Computed values

Ba₃SrNb₂O₉ [P-3m1] by r2SCAN -> lowest optical phonon at the zone centre (negative if imaginary) -88.69 cm⁻¹
CdGaAlSe₃S [P1] by r2SCAN+rVV10 -> volume 24.8 Å³ per atom
Ba₂ZnN₂ [I4/mmm], interstitial N, in the growth environment that most promotes this defect by r2SCAN with HSE06 band edges -> formation energy with Fermi level at valence band top (charge +1) 1.55 eV, formation energy with Fermi level at valence band top (charge 0) 2.03 eV, formation energy with Fermi level at valence band top (charge -1) 2.80 eV
C54 TiSi2 [Fddd] by TM -> density of states within about 0.4 eV of the Fermi level 0.367 states/eV per atom
CsNpO2(CO3) [P63/mmc] by r2SCAN shifted to the HSE06 gap -> refractive index at long wavelengths 1.67, electronic permittivity 2.79, refractive index at 589 nm 1.69, birefringence at long wavelengths 0.121, birefringence at 589 nm 0.125, Abbe number 65
PtAgCuAl₅ [P3m1] by MACE-MPA-0 (machine-learned potential) -> formation energy -0.32 eV per atom
Ba(XeF2)5(AsF6)2 [Fmmm] by r2SCAN -> nearest neighbours (As–F) 1.73 Å, nearest neighbours (Xe–F) 2.01 Å, nearest neighbours (Ba–F) 2.73 Å
Ca₃Al₂Sb₄ [C2/c] by r2SCAN -> computed least direct gap 0.90 eV
CuIn3Sn [C2/m] by r2SCAN -> unscreened plasma energy of free electrons 6.71 eV, least unscreened plasma energy over polarisations 6.20 eV, lowest plasmon 11.60 eV, plasmonic quality −ε1/ε2 at 633 nm 1.4, sunlight absorbed by an opaque piece 17 %, daylight through a 10 nm film 14 %
Hf2TiAuC [P4/mmm] by r2SCAN -> absorption of a small sphere in water (400 to 700 nm) 12 μm²/μm³, absorption of a small sphere in water (700 to 1350 nm) 4.0 μm²/μm³
KPt₂Se₃ [R-3m], at T = 600 K by r2SCAN+rVV10 -> frequency below which heat is carried in 100 nm grains (50%) 34 cm-1, frequency below which heat is carried in 100 nm grains (90%) 124 cm-1
K₂HgPt(CN)₆·2H₂O [P2₁/c] by r2SCAN+SOC -> valence spin splitting 0.00 meV, valence spin splitting coefficient α 0.00 eV Å, conduction spin splitting 0.00 meV, conduction spin splitting coefficient α 0.00 eV Å
R-3m Sb(0001) on R-3m RbLaS2(0001) by r2SCAN+rVV10 (remark: this method failed a lab check: work of separation) -> work of separation 0.202 J/m²
ScRuAuZn [Pmmm] by r2SCAN -> volume 15.7 Å³ per atom
Rb₃Mn₂Cl₂F₅ [I4/mmm] by r2SCAN+U -> mean spins with what they induce (Mn) 5 μB
Fe₄Co₃ [R-3m] by r2SCAN -> log moment slope with log volume 0.41, hydrostatic bulk modulus 198 GPa
YSc₃O₆ [Ia-3], neutral Y monovacancy, Y-rich regime by r2SCAN -> formation energy 13.96 eV
ordered In₀.₂₅Al₀.₇₅P [P-43m] by r2SCAN -> Frohlich mass (hole) 0.83 m_e, Frohlich mass (electron) 0.49 m_e
Al₆P₂AsSb₃ [P3m1] by vdW-DF3-opt2 -> computed widest gap near the Fermi level 0.220 eV, computed gap between filled and empty levels 0.220 eV
La2ZnPdO6 [P21/c], at 300 K by r2SCAN -> lattice thermal conductivity within one 100 nm grain (a) 2.9 W/(m K), lattice thermal conductivity within one 100 nm grain (b) 2.5 W/(m K), lattice thermal conductivity within one 100 nm grain (c) 2.9 W/(m K)
Rb₃AgMo₂O₈ [P-3m1] by r2SCAN -> field gradient Vzz (Ag) -4.33 ×10²¹ V/m², field gradient's asymmetry (Ag) 0.00, field gradient Vzz (Mo) -4.48 ×10²¹ V/m², field gradient's asymmetry (Mo) 0.00, quadrupole coupling size (Mo) 2.38 MHz, highest NQR line (Mo) 0.714 MHz
Ca₂Ce₃NpN₆ [C2/m] by HSE06 -> computed band gap 0.05 eV
La₂Pd₃Cu [Pmm2] by r2SCAN -> electrons per atom (filled shells, La 5d) 2.0, band centre from the Fermi level (filled shells, La 5d) -2.52 eV, electrons per atom (filled shells, La 4f) 0.2, band centre from the Fermi level (filled shells, La 4f) -2.25 eV, electrons per atom (filled shells, Pd 4d) 9.3, band centre from the Fermi level (filled shells, Pd 4d) -3.00 eV
(101)-oriented ordered CrAs₀.₅P₀.₅ surface [Pmmn] by r2SCAN -> surface energy 1.43 J/m²
NiAs-type MgSe [P6₃/mmc], conduction electrons by HSE06+SOC -> Seebeck coefficient at 900 K (doping 1e+18 per cm³) -610 μV/K, Seebeck coefficient at 900 K (doping 1e+19 per cm³) -414 μV/K, Seebeck coefficient at 900 K (doping 1e+20 per cm³) -232 μV/K, Seebeck coefficient at 900 K (doping 1e+21 per cm³) -110 μV/K
Y₃TiFe₈ [R3m] by r2SCAN -> electrons per atom (filled shells, Y 4d) 2.4, band centre from the Fermi level (filled shells, Y 4d) -1.83 eV, electrons per atom (filled shells, Ti 3d) 2.8, band centre from the Fermi level (filled shells, Ti 3d) -1.34 eV, electrons per atom (filled shells, Fe 3d) 6.8, band centre from the Fermi level (filled shells, Fe 3d) -2.09 eV
Mn₃P₂ [C2/m] by r2SCAN -> mean Bader basin volume (Mn) 10.7 Å³, mean Bader basin volume (P) 17.9 Å³
Ac2Cu2O5 [C2/m] by HSE06 -> computed band gap 2.81 eV
In₂AmTe₄ [Cccm] by r2SCAN+rVV10 -> field gradient Vzz (In) -4.27 ×10²¹ V/m², field gradient's asymmetry (In) 0.73, quadrupole coupling size (In) 79.8 MHz, highest NQR line (In) 12.7 MHz
kesterite Ag2ZnGeS4 [I-4], interstitial H by r2SCAN with HSE06 band edges -> transition level above valence band (+1/-1) 1.65 eV, transition level below conduction band (+1/-1) 0.51 eV
Pt [I4/mmm] by GFN1-xTB (tight binding) -> energy relative to the fcc structure -44.03 meV/atom
Hf₂Co₂Ni [Immm] by r2SCAN -> volume 14.7 Å³ per atom